Calculated properties

When Sr2ZrTiO6 in C2/m is calculated with r2SCAN, the conventional cell volume is 258.2 Å³ and the number of formula units Z is 2.

We ran HSE06 on BiCdInBr<sub>2</sub>Cl<sub>4</sub> in C2, monoclinic and found that its volume of the unit cell is 619.5 Å³ and its number of formula units Z is 2.

When tetragonal pentavanadium trisilicide is calculated with SCAN, the conventional cell volume is 410.9 Å³ and the number of atoms in the cell is 32.

When ZnLi<sub>2</sub>Se<sub>2</sub> in P2/m, monoclinic is calculated with r2SCAN, the unit cell volume is 191.0 Å³ and the number of atoms in the cell is 10.

When YPmNa<sub>2</sub>F<sub>8</sub> in I-4m2, tetragonal is calculated with r2SCAN, the unit cell volume (24 atoms) is 324.7 Å³.

When Al<sub>6</sub>Sc<sub>2</sub>Y in P6/mmm, hexagonal is calculated with HSE06, the unit cell volume is 173.0 Å³ and the number of atoms in the cell is 9.

We ran PBEsol on Zr4RuAlC2 in P-6m2 and found that its unit cell volume is 128.4 Å³ and its number of formula units Z is 1.

When Ba3FeN3 in P63/m is calculated with PET-OMat-S (machine-learned potential), the unit cell volume is 333.0 Å³, the number of atoms in the cell is 14 and the volume per atom is 23.79 Å³.

When stannous sulfide in Pnma, orthorhombic is calculated with PBEsol, the unit cell volume (Z = 4) is 186.9 Å³.

When ytterbium dibromide in Pnnm, orthorhombic is calculated with r2SCAN+rVV10, the volume of the unit cell is 190.4 Å³ and the number of formula units Z is 2.

When IrNi2Pd3 in Amm2 is calculated with PET-OMat-S (machine-learned potential), the cell volume (12 atoms) is 165.6 Å³.

We ran r2SCAN on Ga<sub>2</sub>Ge in Cmce, orthorhombic and found that its cell volume is 476.6 Å³ and its number of formula units Z is 8.

When In2PSb in P-4m2 is calculated with PBE, the volume of the conventional unit cell is 99.52 Å³ and the number of formula units Z is 1.

When Zr<sub>3</sub>Hf<sub>2</sub>Sb<sub>3</sub>Se in P6<sub>3</sub>/mcm, hexagonal is calculated with r2SCAN, the volume of the unit cell is 382.3 Å³ and the number of atoms in the cell is 18.

We ran r2SCAN+rVV10 on BaCaBiH in P4/nmm and found that its volume of the conventional unit cell is 239.5 Å³ and its number of formula units Z is 2.

We ran r2SCAN on LiGaTe<sub>2</sub>O<sub>6</sub> in P2<sub>1</sub>/c, monoclinic and found that its conventional cell volume is 239.4 Å³ and its number of atoms in the cell is 20.

When CaSr<sub>3</sub>S<sub>4</sub> in Cmmm, orthorhombic is calculated with r2SCAN, the volume of the unit cell (16 atoms) is 423.5 Å³ and the volume per atom is 26.47 Å³.

We ran vdW-DF2 on Sn<sub>3</sub>Hf<sub>5</sub> in P6<sub>3</sub>/mcm, hexagonal and found that its volume of the unit cell is 374.6 Å³, its number of formula units Z is 2 and its volume per atom is 23.41 Å³.

We ran rev-vdW-DF2 on WSeTe in P-3m1, trigonal and found that its unit cell volume (12 atoms) is 276.7 Å³.

When NbTaSc<sub>2</sub>O<sub>8</sub> in Cm, monoclinic is calculated with MACE-MPA-0+D3(BJ) (machine-learned potential), the volume of the unit cell is 334.0 Å³ and the number of atoms in the cell is 24.

When GaCuSTe in I2<sub>1</sub>2<sub>1</sub>2<sub>1</sub>, orthorhombic is calculated with HISS, the unit cell volume is 364.4 Å³ and the number of formula units Z is 4.

When aluminum monophosphide in P4<sub>2</sub>/mnm, tetragonal is calculated with GFN1-xTB (tight binding), the cell volume is 180.3 Å³ and the number of formula units Z is 4.

We ran r2SCAN on Fe<sub>6</sub>LiGe<sub>6</sub> in Immm, orthorhombic and found that its unit-cell volume (Z = 2) is 353.9 Å³ and its volume per atom is 13.61 Å³.

We ran PBE on BaFe2O4·H2O in P1 and found that its unit-cell volume (Z = 1) is 125.1 Å³ and its volume per atom is 12.51 Å³.